Computed values

## YCu5In7 (Imm2)
r2SCAN results
Bader volume averaged over Y sites: 17.3 Å^3
Bader volume averaged over Cu sites: 15.1 Å^3
Bader volume averaged over In sites: 21.3 Å^3

## LiMo2O5(AsO4) (Pmmn)
r2SCAN results
Bader volume averaged over Li sites: 3.1 Å^3
Bader volume averaged over Mo sites: 9.4 Å^3
Bader volume averaged over As sites: 7.9 Å^3
Bader volume averaged over O sites: 16.1 Å^3

## Zn22Mn3 (#12)
r2SCAN results
Bader volume averaged over Mn sites: 12.4 Å^3
Bader volume averaged over Zn sites: 14.7 Å^3

## FeMn2MgC (#123)
r2SCAN results
Bader volume averaged over Mg sites: 5.8 Å^3
Bader volume averaged over Mn sites: 15.3 Å^3
Bader volume averaged over Fe sites: 15.7 Å^3
Bader volume averaged over C sites: 11.2 Å^3

## SnGa6Zn2 (#123)
r2SCAN results
Bader volume averaged over Zn sites: 16.2 Å^3
Bader volume averaged over Ga sites: 17.9 Å^3
Bader volume averaged over Sn sites: 25.6 Å^3

## PdCuAgF6 (#102)
r²SCAN+U results
Bader volume averaged over Ag sites: 16.1 Å^3
Bader volume averaged over Cu sites: 9.2 Å^3
Bader volume averaged over Pd sites: 13.7 Å^3
Bader volume averaged over F sites: 13.3 Å^3

## AuAg8Ca3 (#160)
r2SCAN results
Bader volume averaged over Ca sites: 14.7 Å^3
Bader volume averaged over Ag sites: 22.3 Å^3
Bader volume averaged over Au sites: 27.9 Å^3

## C8H18Br4Si2 (P-1)
r²SCAN+rVV10 results
Bader volume averaged over Si sites: 9.5 Å^3
Bader volume averaged over C sites: 9.6 Å^3
Bader volume averaged over H sites: 7.2 Å^3
Bader volume averaged over Br sites: 39.6 Å^3

## alpha-potassium ditelluride
r²SCAN+rVV10 results
Bader volume averaged over K sites: 24.1 Å^3
Bader volume averaged over Te sites: 56.4 Å^3

## AlIn2La (#123)
r2SCAN results
Bader volume averaged over La sites: 23.3 Å^3
Bader volume averaged over In sites: 27.2 Å^3
Bader volume averaged over Al sites: 23.9 Å^3

## ZnIrTi2 (#123)
r2SCAN results
Bader volume averaged over Ti sites: 10.0 Å^3
Bader volume averaged over Ir sites: 24.1 Å^3
Bader volume averaged over Zn sites: 15.8 Å^3

## Sc6CoP2 (P-62m)
r2SCAN results
Bader volume averaged over Sc sites: 13.0 Å^3
Bader volume averaged over Co sites: 32.3 Å^3
Bader volume averaged over P sites: 29.4 Å^3

## SnAg2GeSe4 (#31)
r²SCAN+rVV10 results
Bader volume averaged over Ag sites: 22.9 Å^3
Bader volume averaged over Sn sites: 26.4 Å^3
Bader volume averaged over Ge sites: 16.0 Å^3
Bader volume averaged over Se sites: 30.1 Å^3

## SnNi6Ta (#123)
r2SCAN results
Bader volume averaged over Ta sites: 12.3 Å^3
Bader volume averaged over Ni sites: 11.8 Å^3
Bader volume averaged over Sn sites: 15.1 Å^3

## Pd14MnTe (#38)
r2SCAN results
Bader volume averaged over Mn sites: 10.7 Å^3
Bader volume averaged over Pd sites: 15.5 Å^3
Bader volume averaged over Te sites: 18.0 Å^3

## Sn2Fe2Sr (#59)
r2SCAN results
Bader volume averaged over Sr sites: 19.7 Å^3
Bader volume averaged over Fe sites: 17.1 Å^3
Bader volume averaged over Sn sites: 30.7 Å^3

## HoTlSe2 (#166)
r²SCAN+rVV10 results
Bader volume averaged over Tl sites: 30.2 Å^3
Bader volume averaged over Ho sites: 16.0 Å^3
Bader volume averaged over Se sites: 33.1 Å^3

## Ru3NiP4 (#6)
r2SCAN results
Bader volume averaged over Ni sites: 10.3 Å^3
Bader volume averaged over Ru sites: 13.7 Å^3
Bader volume averaged over P sites: 13.7 Å^3

## PtGaAl (F-43m)
r2SCAN results
Bader volume averaged over Pt sites: 30.3 Å^3
Bader volume averaged over Ga sites: 14.5 Å^3
Bader volume averaged over Al sites: 6.9 Å^3

## RhCa3Ge3 (#63)
r2SCAN results
Bader volume averaged over Ca sites: 14.4 Å^3
Bader volume averaged over Rh sites: 26.8 Å^3
Bader volume averaged over Ge sites: 27.9 Å^3

## ScYCF2 (#156)
r2SCAN results
Bader volume averaged over Y sites: 13.0 Å^3
Bader volume averaged over Sc sites: 9.7 Å^3
Bader volume averaged over C sites: 18.8 Å^3
Bader volume averaged over F sites: 12.6 Å^3

## CaAs2P (#2)
r2SCAN results
Bader volume averaged over Ca sites: 14.3 Å^3
Bader volume averaged over As sites: 27.2 Å^3
Bader volume averaged over P sites: 20.8 Å^3

## Na2ZnSiTe4 (I-42m)
r²SCAN+rVV10 results
Bader volume averaged over Na sites: 10.7 Å^3
Bader volume averaged over Zn sites: 15.9 Å^3
Bader volume averaged over Si sites: 15.5 Å^3
Bader volume averaged over Te sites: 42.5 Å^3

## In2K3CsCl6 (#12)
r²SCAN+rVV10 results
Bader volume averaged over Cs sites: 37.6 Å^3
Bader volume averaged over K sites: 21.5 Å^3
Bader volume averaged over In sites: 32.8 Å^3
Bader volume averaged over Cl sites: 37.3 Å^3

## Co3Ge (Pm-3m)
r2SCAN results
Bader volume averaged over Co sites: 11.0 Å^3
Bader volume averaged over Ge sites: 13.5 Å^3

## Al2Ag10La (#69)
r2SCAN results
Bader volume averaged over La sites: 22.6 Å^3
Bader volume averaged over Ag sites: 19.6 Å^3
Bader volume averaged over Al sites: 12.0 Å^3

## In3CaTl3I8 (#166)
r²SCAN+rVV10 results
Bader volume averaged over Tl sites: 33.8 Å^3
Bader volume averaged over Ca sites: 14.9 Å^3
Bader volume averaged over In sites: 32.2 Å^3
Bader volume averaged over I sites: 50.8 Å^3

## Al4CdO7 (#15)
r2SCAN results
Bader volume averaged over Cd sites: 15.5 Å^3
Bader volume averaged over Al sites: 3.5 Å^3
Bader volume averaged over O sites: 16.6 Å^3

## PdCu2K3Br9 (#164)
r²SCAN+U+rVV10 results
Bader volume averaged over K sites: 22.3 Å^3
Bader volume averaged over Cu sites: 11.8 Å^3
Bader volume averaged over Pd sites: 15.2 Å^3
Bader volume averaged over Br sites: 32.8 Å^3

## Ni2Y3Ge4 (#12)
r2SCAN results
Bader volume averaged over Y sites: 15.7 Å^3
Bader volume averaged over Ni sites: 17.7 Å^3
Bader volume averaged over Ge sites: 22.9 Å^3

## Li2PdRhF8 (Cmmm)
r2SCAN results
Bader volume averaged over Li sites: 3.0 Å^3
Bader volume averaged over Pd sites: 12.7 Å^3
Bader volume averaged over Rh sites: 11.7 Å^3
Bader volume averaged over F sites: 13.1 Å^3

## CaLa12Ni6 (Im-3)
r2SCAN results
Bader volume averaged over Ca sites: 23.6 Å^3
Bader volume averaged over La sites: 32.6 Å^3
Bader volume averaged over Ni sites: 23.5 Å^3